Compound  Space group  Case  Theory  Remark  Result
1T-nickel ditelluride  -  -  DFT-r2SCAN  -  energy below which phonons contribute half of the electrical resistivity at 77 K 10 meV
LaCo6As4  P-6m2  -  DFT-r2SCAN  -  mean atomic volume 14.1 Å³/atom
Al2BP3  P3m1  +1% uniaxial strain along [0001]  EV93  -  computed band gap 1.45 eV
Ba1 Ni1 O8 Se2  R3̄  -  r2SCAN+U  -  stabilisation energy of spiral magnetic order with respect to the lowest-energy collinear order 0.0 meV per magnetic atom; deviation from collinearity of the nearest mutually rotated spins in the spin spiral 0.00 deg; spin-spiral rotation angle per unit length 0 ° per nm
Bi3 La1 Sn1  Pbcm  -  r2SCAN+rVV10  -  Bi 6s electron count per atom (filled states) 1.8; occupied Bi 6s band center relative to the Fermi level -10.88 eV; Bi 6p electron count per atom (filled states) 3.2; occupied Bi 6p band center relative to the Fermi level -2.51 eV
Al3 Ti1 Zr5  P6₃/mcm  -  DFT-r2SCAN  -  Zr–Al nearest-neighbor distance 2.80 Å; first-neighbor distance r(Ti–Ti) 2.94 Å; first-neighbor distance r(Zr–Zr) 2.94 Å
Ag1 Mo2 O8 Rb3  P3̄m1  -  DFT-r2SCAN  -  Rb 4p electron count per atom (filled states) 6.0; occupied Rb 4p band centre relative to the VBM -9.35 eV; Ag 4d electron count per atom (filled states) 9.9; occupied Ag 4d band centre relative to the VBM -0.99 eV; Mo 4d electron count per atom (filled states) 3.5; occupied Mo 4d band centre relative to the VBM -4.22 eV
C2 K2 Pt1  P3̄m1  calculated at 300 K  DFT-r2SCAN  -  wavenumber below which modes carry 50% of the heat in a polycrystal with 100 nm grains 72 1/cm; wavenumber below which modes carry 90% of the heat in a polycrystal with 100 nm grains 455 1/cm
Au9 Mg2 Zn1  P4/mmm  -  DFT-r2SCAN  -  ε1 at 633 nm -9.9; optical dielectric constant (imaginary part, 633 nm) 6.2
Fe5 Hf1 Zr4  P4/mmm  -  DFT-r2SCAN  metallic, and in good metals electrons carry most of the heat  Pugh's ductility index (B/G) 2.10; compressional wave velocity 4.96 km/s; shear sound velocity 2.68 km/s; mean sound speed 2.99 km/s; Debye temperature θD 353 K; amorphous limit of the lattice thermal conductivity 0.90 W/mK
fluorite neptunium dioxide(110) surface  -  d_slab = 5.6 Å  DFT-r2SCAN  -  surface ionization energy 2.72 eV
Br4 Cu1 Pd1  C2/m  -  r2SCAN+rVV10  -  splitting between the top valence band and the next same-spin band 0.02 eV
Si₂₇.₄Ta₅.₈Ti₃.₃O₃₈.₇N₂₄.₈ glass  -  -  a learned potential  -  density ρ 3.653 g/cc; number of atoms per unit volume 74.644 atoms/nm³; mean coordination of the cations 4.233
Ag1 Au1 Mg1 Sr1  R3m  -  DFT-r2SCAN  -  bulk elastic modulus 44 GPa
Ca1 Si2 Zn2  I4/mmm  neutral vacant Ca site (Va_Ca), Ca-rich  DFT-r2SCAN  -  formation energy before geometry optimization 2.34 eV
Ni2 Sr5  C2/c  -  DFT-r2SCAN  -  Vzz(Ni) -2.42 ×10²¹ V/m²; asymmetry parameter of the electric field gradient at Ni 0.44; Ni quadrupolar coupling constant CQ (absolute value) 9.49 MHz; maximum nickel nuclear quadrupole resonance (NQR) frequency 4.89 MHz
F6 Hg1 K1 Tl1  P312  -  DFT-r2SCAN  -  Hg 5d electron count per atom (filled states) 9.9; occupied Hg 5d band centre relative to the VBM -3.41 eV; F 2p electron count per atom (filled states) 5.7; occupied F 2p band centre relative to the VBM -1.87 eV
BaAu4Zn2  I4/mmm  -  DFT-r2SCAN  -  density of states at the Fermi level 0.24 per eV per atom
Be2 Ge1 O4  R3̄  temperature: 300  Boltzmann equation in r2SCAN  -  κl,avg (300 K, phonon BTE, r2SCAN) 32.57 W/mK; lowest directional κL at 300 K (r2SCAN, phonon BTE) 27.54 W/mK; ratio of κL in the most conductive direction to that in the least conductive at 300 K (Boltzmann transport, r²SCAN) 1.55; r2SCAN BTE mode-averaged phonon linewidth normalized by frequency at 300 K 0.41 %; off-diagonal share of the lattice thermal conductivity at 300 K from r2SCAN Boltzmann transport 1.60 %
antiperovskite Lu₃AlC  Pm3̄m  -  PET-OMat-S (machine-learned potential)  -  longitudinal wave velocity of the polycrystalline aggregate 4.591 km/s; polycrystalline shear wave velocity 2.901 km/s; Debye temperature derived from elastic moduli 342.7 K
Sr2Mg(BO3)2  C2/m  -  DFT-r2SCAN  -  strongest infrared line wavenumber 1271 1/cm; intensity of the strongest IR band 2216 km/mol; combined IR intensity of all vibrational modes 7419 km/mol; frequency of the highest polar LO mode 1388 1/cm
MgZrPt6  P4/mmm  -  DFT-r2SCAN  -  magnetic moment 0.00 μB/atom
SrZnAsF  P4/nmm  -  DFT-r2SCAN  -  Vzz(Sr) 1.92 ×10²¹ V/m²; asymmetry parameter of the electric field gradient at Sr 0.00; Sr quadrupolar coupling constant CQ (absolute value) 14.2 MHz; maximum strontium nuclear quadrupole resonance (NQR) frequency 2.37 MHz; Vzz(Zn) -0.85 ×10²¹ V/m²; asymmetry parameter of the electric field gradient at Zn 0.00
MgZnTeSe  R3m  (01-18) surface  DFT-r2SCAN  -  E_surf 0.40 J/m2